Compound; Symmetry; Case; Functional; Remark; Defect formation energy at mid-gap [eV]
SrGa2As2; P2/m; As vacancy, site 2n at 0.24 0.5 0.02, in the growth that favours it most; r²SCAN with HSE06 band edges; -; 2.17
Rb₂Hg₂SnTe₄; C2/m; La_Hg defect, in the growth that favours it most; r²SCAN+rVV10 with HSE06 band edges; -; 0.75
stannite Cu₂HgGeS₄; -; Hg_Cu defect, in the growth that favours it most; r²SCAN with HSE06 band edges; further charges may be stable; 0.35
P-phase Cu₂MoS₄; -; Ta_Mo defect, in the growth that favours it most; r²SCAN+rVV10 with HSE06 band edges; -; 0.29
Mg4ZnO5; C2/m; interstitial O, in the growth that favours it most; r²SCAN with HSE06 band edges; -; 3.58
huntite-type HoAl₃(BO₃)₄; -; Vac_Ho defect, in the growth that favours it most; r²SCAN with HSE06 band edges; -; 0.12
γ-Y₂Si₂O₇; -; Cr_Y defect, in the growth that favours it most; r²SCAN with HSE06 band edges; -; 1.00
Zn2SeS; P-4m2; Zn vacancy, in the growth that favours it most; r²SCAN with HSE06 band edges; -; 1.17
Ag₈GeS₆; Pna2₁; Vac_Ag defect, site 4a at 0.01 0.02 0, in the growth that favours it most; r²SCAN with HSE06 band edges; -; 0.26
chalcopyrite CuAlTe₂; -; F_Te defect, in the growth that favours it most; r²SCAN+rVV10 with HSE06 band edges; -; 2.99
CuAuGa₂O₄; P6̄m2; Mg_Cu defect, in the growth that favours it most; r²SCAN with HSE06 band edges; further charges may be stable; 2.81
Ag₂HgGeS₄; I4̄2m; Ge_Hg defect, in the growth that favours it most; r²SCAN with HSE06 band edges; further charges may be stable; 0.84
MgZnSe₂; I4̄2d; Li_Zn defect, in the growth that favours it most; r²SCAN+rVV10 with HSE06 band edges; further charges may be stable; 0.11
SrY2O4; Cmcm; interstitial Sr, in the growth that favours it most; r²SCAN with HSE06 band edges; further charges may be stable; 1.82
rhombohedral BaTiO₃; -; Dy_Ba defect, in the growth that favours it most; r²SCAN with HSE06 band edges; further charges may be stable; -0.93
Na₂PdP₂O₇; C2/c; Na_Pd defect, in the growth that favours it most; r²SCAN with HSE06 band edges; further charges may be stable; 0.63
inverse spinel MgGa₂O₄; P4₁22; Si_Ga defect, site 4b at 0.5 0.24 0, in the growth that favours it most; r²SCAN with HSE06 band edges; further charges may be stable; -0.42
MgHgTe₂; I4̄2d; Hg_Mg defect, in the growth that favours it most; r²SCAN+rVV10 with HSE06 band edges; -; -0.01
3C-SiC; -; Nᵢ defect, in the growth that favours it most; r²SCAN with HSE06 band edges; -; 5.86
CaS₃O₁₀; P2₁/c; N_O defect, site 4e at 0.18 0.65 0.35, in the growth that favours it most; r²SCAN with HSE06 band edges; -; 1.92
Ge₂TeSe; Pm; Vac_Ge defect, site 1a at 0 0 0, in the growth that favours it most; r²SCAN+rVV10 with HSE06 band edges; Its formation energy is below zero at every Fermi level, so either the crystal takes up this defect in bulk, or a competing phase that would limit it isn't listed; -1.03
HfAs₂O₇; P2₁/c; Vac_O defect, site 4e at 0.46 0.07 0.36, in the growth that favours it most; r²SCAN with HSE06 band edges; further charges may be stable; 1.10
chalcopyrite ZnSiP2; I-42d; P vacancy, in the growth that favours it most; r²SCAN with HSE06 band edges; -; 2.52
MgZrN₂; I4₁/amd; Mgᵢ defect, in the growth that favours it most; r²SCAN with HSE06 band edges; further charges may be stable; 3.16